Within hybrid DFT (HSE06), O vacancy in Mg2B2O5 [P-1] (site 2i at 0.06 0.86 0.3) is found to have a (2+/0) charge transition level above the VBM of 2.99 eV, a (2+/0) charge transition level below the CBM of 4.18 eV, a (0/−) charge transition level above the VBM of 5.86 eV, a (0/−) charge transition level below the CBM of 1.31 eV, a (−/2−) charge transition level above the VBM of 6.18 eV and a (−/2−) charge transition level below the CBM of 1.00 eV. Hole transport in RhSeF [P3m1, No. 156] was studied in r2SCAN + SOC (remark: The undoped crystal's own electrons and holes change the coefficient by 10 μV/K or more up to 10¹⁸ per cm³ at 900 K, and the second set's often at heavier doping and lower temperature too. Those values hang on the gap, and on giving electrons and holes the same relaxation time. r2SCAN usually makes a gap too narrow. HSE06 gives these bands a gap of 1.67 eV), where its largest ratio of power factor to scattering time at 300 K equals 4.1 ×10¹⁰ W/(m K² s), its largest ratio of power factor to scattering time at 600 K equals 11 ×10¹⁰ W/(m K² s) and its largest ratio of power factor to scattering time at 900 K equals 21 ×10¹⁰ W/(m K² s). Within r2SCAN+rVV10, the (110) surface of Al2GeSe [I-42d] is found to have an E<sub>vac</sub> − E<sub>VBM</sub> of 5.20 eV. Within DFT (r2SCAN), Zr<sub>3</sub>CSe<sub>3</sub> [P2<sub>1</sub>/m, No. 11] is found to have a real relative permittivity (n² − k²) at 633 nm of 5.8 and an ε<sub>2</sub> at 633 nm of 9.1. a NiAgSn<sub>2</sub>(0001) slab [P-3m1, No. 164] (ISPIN = 1) was studied in r2SCAN+rVV10, where its surface energy equals 1.30 J m⁻². Li<sub>8</sub>ScO<sub>6</sub> [R-3, No. 148] was studied in DFT (r2SCAN), where its μ_O equals 0.15 μ_B. Within DFT (r2SCAN), V8Cr [I4/mmm] is found to have a volume per atom of 13.2 Å^3/atom. Within r2SCAN+U+rVV10, RbMnSnBr5 [C2/c] is found to have an energy separation to the next valence band of the same spin of 0.48 eV. an orthorhombic IrSi (011)/hexagonal Ru (0001) junction was studied in r2SCAN+rVV10, where its work per unit area to separate the interface into two free surfaces equals 4.06 J m⁻², its shortest nearest-neighbour distance across the interface equals 2.27 angstrom and its contact potential equals -0.212 eV. Ru<sub>2</sub>PtGa<sub>4</sub> [I4/mmm, No. 139] was studied in DFT (r2SCAN), where its resistivity × MFP, worst axis equals 15.9 ×10⁻¹⁶ Ω m². SrZrCl6 [R-3] was studied in r2SCAN+rVV10, where its absolute value of eQV_zz/h at the zirconium nucleus equals 0.731 MHz, its highest NQR transition frequency for Zr equals 0.219 MHz, its chlorine electric field gradient (V<sub>zz</sub>) equals 6.71 ×10²¹ V/m², its electric field gradient asymmetry η at the chlorine nucleus equals 0.28, its absolute value of eQV_zz/h at the chlorine nucleus equals 13.3 MHz and its highest NQR transition frequency for Cl equals 6.71 MHz. Within DFT (r2SCAN), Cu<sub>13</sub>P<sub>2</sub> [P-1, No. 2] is found to have a partial DOS of Cu 3d states at E<sub>F</sub> per eV and Cu atom of 0.081 and a partial DOS of P 3p states at E<sub>F</sub> per eV and P atom of 0.36. Within DFT (r2SCAN), YCu3Ga2 [P63/mmc] is found to have a cell length a of 4.096 angstrom and a lattice parameter c of 13.24 angstrom. PbMnO(BO<sub>3</sub>) [Pnma, No. 62] was studied in r2SCAN+U, where its single-crystal elastic constant C44 equals 72.3 GPa, its single-crystal elastic constant C55 equals 40.5 GPa and its single-crystal elastic constant C66 equals 29.4 GPa. Al5As2Sb3 [R-3m] (-1% uniaxial strain along [0001]) was studied in DFT (r2SCAN), where its volume per atom equals 21.2 Å^3/atom. Within DFT (r2SCAN), Cr<sub>2</sub>C [Pnnm, No. 58] is found to have a single-crystal elastic constant C44 of 119 GPa, a single-crystal elastic constant C55 of 120 GPa and a single-crystal elastic constant C66 of 108 GPa. C on N's site in Zn2GeSiN4 [I-4] was studied in r2SCAN with HSE06 band edges, where its number of singly occupied orbitals in the +3 charge state equals 0.00, its number of singly occupied orbitals in the +2 charge state equals 1, its number of singly occupied orbitals in the +1 charge state equals 0.00, its number of singly occupied orbitals in the 0 charge state equals 1 and its number of singly occupied orbitals in the -1 charge state equals 0.00. Within r2SCAN shifted to the HSE06 gap, HgRh2Se4 [Fd-3m] is found to have a refractive index n (λ → ∞) of 3.77, an optical permittivity ε<sub>opt</sub> of 14.2, a real part of the complex refractive index at 589 nm of 4.55, a photon energy hν at the 1 per micron onset of direct absorption of 1.20 eV, a calculated absorption threshold measured from the band-gap energy of 0.25 eV and a photon energy hν at the 10 per micron onset of direct absorption of 1.62 eV. TaTe2Br6 [P-1] was studied in r2SCAN+rVV10, where its density of states effective mass for electrons equals 3.4 m_0, its CB effective density of states at 300 K equals 1.6e+20 cm⁻³, its gap to the next-higher conduction band equals 0.69 eV, its valence-band hole effective mass equals 2.4 m_0, its density of states effective mass of holes equals 2.2 m_0 and its hole effective density of states (Nv) at 300 K equals 8.1e+19 cm⁻³. Within DFT (r2SCAN), AgCu2TaS4 [P-42m] is found to have a phonon free energy at 50 K of 36 meV per atom, a phonon free energy at 100 K of 32 meV per atom, a phonon free energy at 200 K of 12 meV per atom, a phonon free energy at 298 K of -17 meV per atom, a phonon free energy at 600 K of -149 meV per atom and a phonon free energy at 1000 K of -382 meV per atom. K6Cu2IBr3 [C2] (on the lattice of K6Au2IBr3) was studied in PET-MAD-S 1.6 (machine-learned potential), where its wavenumber of the lowest-lying optical phonon at the Brillouin zone centre (negative if imaginary) equals 40.28 1/cm. Within r2SCAN+U shifted to the HSE06 gap, Sr<sub>3</sub>MnTiO<sub>7</sub> [I4mm, No. 107] is found to have an ordinary-ray index of refraction at a wavelength of 589 nm of 2.45 and an index of refraction along c at a wavelength of 589 nm of 2.34. RhPt<sub>7</sub> [Fm-3m, No. 225] was studied in DFT (r2SCAN), where its shear modulus equals 78 GPa and its elastic modulus (E) equals 211 GPa. Within r2SCAN+rVV10, Mo<sub>2</sub>PtS<sub>6</sub> [C2/m, No. 12] is found to have a wavenumber of the lowest-lying optical phonon at the Brillouin zone centre (negative if imaginary) of 91.27 1/cm.